| compound | space group | functional | result |
|---|---|---|---|
| Co6(P3O10)(P2O7)2 | P21/m | r²SCAN+U | N_3d(E_F) of Co in states/(eV·Co atom) 0.61; N_3p(E_F) of P in states/(eV·P atom) 0.003; N_2p(E_F) of O in states/(eV·O atom) 0.089 |
| La6SbSe3S2 | C2/m | r²SCAN+rVV10 | N_5d(E_F) of La in states/(eV·La atom) 0.76; N_4f(E_F) of La in states/(eV·La atom) 0.18; N_5s(E_F) of Sb in states/(eV·Sb atom) 0.002; N_5p(E_F) of Sb in states/(eV·Sb atom) 0.10; N_4p(E_F) of Se in states/(eV·Se atom) 0.064; N_3p(E_F) of S in states/(eV·S atom) 0.054 |
| Ga2 Sn3 Sr2 | Cmcm, no. 63 | r²SCAN | N_4d(E_F) of Sr in states/(eV·Sr atom) 0.32; N_4s(E_F) of Ga in states/(eV·Ga atom) 0.16; N_4p(E_F) of Ga in states/(eV·Ga atom) 0.32; N_5s(E_F) of Sn in states/(eV·Sn atom) 0.075; N_5p(E_F) of Sn in states/(eV·Sn atom) 0.36 |
| Al2 Y3 Zn4 | C2/m, no. 12 | r²SCAN | N_4d(E_F) of Y in states/(eV·Y atom) 1.22; N_3d(E_F) of Zn in states/(eV·Zn atom) 0.018; N_3p(E_F) of Al in states/(eV·Al atom) 0.31 |
| Pd2CuAu | P4/mmm | r²SCAN | N_4d(E_F) of Pd in states/(eV·Pd atom) 0.57; N_3d(E_F) of Cu in states/(eV·Cu atom) 0.25; N_5d(E_F) of Au in states/(eV·Au atom) 0.13 |
| Ac1 H1 Pd1 Sb1 | P3m1, no. 156 | r²SCAN | N_6d(E_F) of Ac in states/(eV·Ac atom) 0.27; N_5f(E_F) of Ac in states/(eV·Ac atom) 0.068; N_4d(E_F) of Pd in states/(eV·Pd atom) 0.25; N_5s(E_F) of Sb in states/(eV·Sb atom) 0.003; N_5p(E_F) of Sb in states/(eV·Sb atom) 0.26; N_1s(E_F) of H in states/(eV·H atom) 0.074 |
| Nb6 Rh1 W1 | I4/mmm, no. 139 | r²SCAN | N_4d(E_F) of Nb in states/(eV·Nb atom) 0.55; N_5d(E_F) of W in states/(eV·W atom) 0.55; N_4d(E_F) of Rh in states/(eV·Rh atom) 0.55 |
| In3Ga7 | C2/m | r²SCAN | N_5s(E_F) of In in states/(eV·In atom) 0.085; N_5p(E_F) of In in states/(eV·In atom) 0.29; N_4s(E_F) of Ga in states/(eV·Ga atom) 0.066; N_4p(E_F) of Ga in states/(eV·Ga atom) 0.29 |
| V2CrNiIr2Al2 | P-4m2 | r²SCAN | N_3d(E_F) of V in states/(eV·V atom) 0.71; N_3d(E_F) of Cr in states/(eV·Cr atom) 0.58; N_3d(E_F) of Ni in states/(eV·Ni atom) 0.91; N_5d(E_F) of Ir in states/(eV·Ir atom) 0.34; N_3p(E_F) of Al in states/(eV·Al atom) 0.12 |
| Cs4RbU3O12 | Im-3m | r²SCAN | N_6d(E_F) of U in states/(eV·U atom) 0.019; N_5f(E_F) of U in states/(eV·U atom) 0.28; N_2p(E_F) of O in states/(eV·O atom) 0.73 |
| Ga1 La1 Pt1 | P6₃/mmc, no. 194 | r²SCAN | N_5d(E_F) of La in states/(eV·La atom) 0.79; N_4f(E_F) of La in states/(eV·La atom) 0.12; N_5d(E_F) of Pt in states/(eV·Pt atom) 0.23; N_4s(E_F) of Ga in states/(eV·Ga atom) 0.031; N_4p(E_F) of Ga in states/(eV·Ga atom) 0.78 |
| La1 Se2 | P4/nmm, no. 129 | r²SCAN+rVV10 | N_5d(E_F) of La in states/(eV·La atom) 0.031; N_4f(E_F) of La in states/(eV·La atom) 0.024; N_4p(E_F) of Se in states/(eV·Se atom) 0.19 |
| Ag1 Cu3 Sr4 | Pmm2, no. 25 | r²SCAN | N_4d(E_F) of Sr in states/(eV·Sr atom) 0.68; N_3d(E_F) of Cu in states/(eV·Cu atom) 0.058; N_4d(E_F) of Ag in states/(eV·Ag atom) 0.034 |
| La2YCu9 | R-3m | r²SCAN | N_5d(E_F) of La in states/(eV·La atom) 1.19; N_4f(E_F) of La in states/(eV·La atom) 0.16; N_4d(E_F) of Y in states/(eV·Y atom) 1.28; N_3d(E_F) of Cu in states/(eV·Cu atom) 0.12 |
| As2 Ba1 Co1 Ni1 | I4̄m2, no. 119 | r²SCAN | N_5d(E_F) of Ba in states/(eV·Ba atom) 0.43; N_3d(E_F) of Co in states/(eV·Co atom) 0.99; N_3d(E_F) of Ni in states/(eV·Ni atom) 0.68; N_4s(E_F) of As in states/(eV·As atom) 0.027; N_4p(E_F) of As in states/(eV·As atom) 0.42 |
| Fe1 Ni1 | Pmma, no. 51 | r²SCAN | N_3d(E_F) of Fe in states/(eV·Fe atom) 0.48; N_3d(E_F) of Ni in states/(eV·Ni atom) 0.32 |